Calculated properties

tetragonal Ga2GeTe4 (I-4)
functional: r2SCAN+rVV10
unit cell volume: 461.4 Å³
number of formula units Z: 2
volume per atom: 32.96 Å³

downeyite (SeO2)
functional: r2SCAN+rVV10
unit cell volume: 347.5 Å³
number of formula units Z: 8

monoclinic BaCa4Te2Se3 (Cm)
functional: r2SCAN
unit cell volume (20 atoms): 616.5 Å³
volume per atom: 30.83 Å³

orthorhombic Ti2Co3Pt3 (Pmmm)
functional: r2SCAN
unit cell volume: 107.7 Å³
number of atoms in the cell: 8

WAsOF7 (P-1)
functional: r2SCAN+D4
unit cell volume: 299.2 Å³
number of formula units Z: 2

monoclinic MgCd2HgS4 (Pm)
functional: SevenNet-0 (machine-learned potential)
unit cell volume: 205.4 Å³
number of formula units Z: 1

tetragonal SrAuNiSn2 (P4/nmm)
functional: PBE
unit cell volume (10 atoms): 230.4 Å³

cubic perovskite CaSnO3
functional: r2SCAN
unit cell volume (Z = 1): 64.96 Å³
volume per atom: 12.99 Å³

trigonal La2YO3 (P-3m1)
functional: r2SCAN+rVV10
unit cell volume: 94.74 Å³
number of atoms in the cell: 6

cubic Co3Ge (Pm-3m)
functional: r2SCAN
remark: doubtful
unit cell volume: 46.40 Å³
number of formula units Z: 1

monoclinic Pd2GaSb (P2_1/c)
functional: r2SCAN
unit cell volume (Z = 4): 286.4 Å³

tetragonal MgTiTa (P4/nmm)
functional: r2SCAN
unit cell volume: 115.4 Å³
number of formula units Z: 2